According to self-consistent phonons (a learned potential corrected by r²SCAN+rVV10, on DFT's structure as the potential relaxed it when warm), Tl4Ca3O9 in C2/m (temperature: 300) has a vibrational free energy at 300 K by SCPH in a potential corrected to r2SCAN of 11.8 meV per atom, a vibrational entropy at 300 K by SCPH in a potential corrected to r2SCAN of 400 J/(mol K), a temperature from which it is stable by SCPH in a potential corrected to r2SCAN of 0.0 K and an anharmonicity σ, without zero-point motion, at 300 K by SCPH in a potential corrected to r2SCAN of 0.25.

According to self-consistent phonons (a learned potential corrected by r²SCAN, on DFT's structure as the potential relaxed it when warm), Cu21Mn3Si3O12(PO4)5 in P3 (temperature: 300) has a vibrational free energy at 300 K by SCPH in a potential corrected to r2SCAN of 27.4 meV per atom, a vibrational entropy at 300 K by SCPH in a potential corrected to r2SCAN of 1581 J/(mol K) and an anharmonicity σ, without zero-point motion, at 300 K by SCPH in a potential corrected to r2SCAN of 0.28.